DFT results

Compound; Space group; Theory; Result
Sn3CSi12; P3m1; MACE-MPA-0 (machine-learned potential); "unit-cell volume 340.7 Å³; number of atoms in the cell 16"
VW2; P-3m1; optB88-vdW; "unit-cell volume 45.90 Å³; number of atoms in the cell 3"
cadmium zinc mercury selenide (Cd4ZnHgSe6); P1; r2SCAN meta-GGA; unit-cell volume (12 atoms) 334.7 Å³
lithium lead antimonide (LiPbSb); P4/nmm; PET-OMAD-S+D3(BJ) (machine-learned potential); "unit-cell volume 141.4 Å³; number of atoms in the cell 6"
Cs2Pb2I2Cl3Br; Amm2; CAM-B3LYP; "unit-cell volume 834.0 Å³; number of atoms in the cell 20"
wurtzite aluminum antimonide; -; DFT (PBE); unit-cell volume (4 atoms) 121.0 Å³
rhombohedral alite (tricalcium silicate); -; r2SCAN meta-GGA; "unit-cell volume (hexagonal axes) 1103 Å³; number of atoms in the cell 81"
ruthenium silicide (RuSi2); Fm-3m; rVV10; "unit-cell volume 187.9 Å³; number of formula units Z 4"
nickel indium gallium antimonide (NiIn8Ga7Sb16); Fmm2; r2SCAN+rVV10; "unit-cell volume 3974 Å³; number of formula units Z 4; volume per atom 31.05 Å³"
ZrSiC2; P3m1; DFT-LDA; "unit-cell volume 51.33 Å³; number of atoms in the cell 4"
CaPt2GeSi; P4/nmm; HSE06 hybrid DFT; "unit-cell volume (Z = 2) 180.5 Å³; volume per atom 18.05 Å³"
10H-lead iodide; -; r2SCAN+rVV10; "unit-cell volume 636.8 Å³; number of formula units Z 5; volume per atom 42.45 Å³"